First-principles data

With r²SCAN+rVV10, we obtain for the Fd$\bar{3}$m ZrMo$_2$(111)/I4/mcm Zr$_2$Ni(110) interface a work of separation per unit area of 5.56 J/m2, a shortest film–substrate distance of 2.79 Å and a work function of ZrMo$_2$ minus that of Zr$_2$Ni of 1.34 eV.
Calculations on Cd$_5$ZnS$_4$Se$_2$ (Cm, #8) with PBEsol (remark: doubtful) yield an ε$_s$ of 10.1.
Calculations on Ba$_2$Mg$_2$Bi$_3$ (C2/m, #12) with r²SCAN+rVV10 yield a mean Ba Bader volume of 30.3 Å3, a mean Mg Bader volume of 8.9 Å3 and a mean Bi Bader volume of 57.3 Å3.
Calculations on FeCo2Ga (Fm-3m) (+2.4% biaxial strain in the (001) plane) with PET-OMat-S (machine-learned potential) yield a strain energy per atom of 8.941 meV atom⁻¹ and an average in-plane stress (σ$_{xx}$ + σ$_{yy}$)/2 (tensile > 0) of 5.164 GPa.
Calculations on FrLi$_2$Cl$_3$ (Pbcn, #60) with r²SCAN+rVV10 yield a mean Fr Bader volume of 41.6 Å3, a mean Li Bader volume of 3.5 Å3 and a mean Cl Bader volume of 35.3 Å3.
Calculations on Pu$_4$ZrO$_{10}$ (R$\bar{3}$m, #166) with r2SCAN yield a volume per atom of 12.7 Å³ per atom.
In experiments on Re (P63/mmc), the Debye temperature is 430 K (hcp). With PBE0, we obtain for hcp rhenium a characteristic Debye temperature Θ of 417 K.
With r2SCAN, we obtain for CuMgPdO4 (Imma) a m$_h$* (∥ c) of 3.0 m₀, an effective mass of holes in the b direction of 8.0 m₀ and a hole effective mass along the a axis of 9.3 m₀.
Experimentally, NaInS2 (R-3m) has a band gap of 2.3 eV. With DD-r²SCANH with spin-orbit coupling, we obtain for NaInS2 (R-3m) a calculated band gap of 3.41 eV.
Calculations on BiInP$_2$ (R3m, #160) with HSE06 (remark: doubtful: it includes the strain energy of another functional's geometry) yield a ΔE$_f$ of 0.18 eV/atom.
With LDA, we obtain for MgNiO2 (P4/mmm) a net spin moment of 0.00 μB per atom.
With r2SCAN, we obtain for Nb$_4$ZnGe (P4/mcc, #124) a small-sphere absorption in water over the 400–700 nm range of 13 μm²/μm³ and a small-sphere absorption in water over the 700–1350 nm range of 3.9 μm²/μm³.